* LiCoSbO4 [Imma]: Boltzmann equation in r2SCAN (remark: without scattering by spins) lattice thermal conductivity anisotropy κ_max/κ_min at room temperature (r2SCAN) 1.66, lattice thermal conductivity along the least conductive direction at room temperature (r2SCAN) 9.70 W/(m K), average lattice thermal conductivity at room temperature from the Boltzmann transport equation with r2SCAN 11.84 W/(m K)